## FeV2Se4 in Cm
r2SCAN results
Weiss temperature: -771 K

## Ca2AuZnN in P21/m
r2SCAN results
mean interband ε″ (800–2500 nm): 13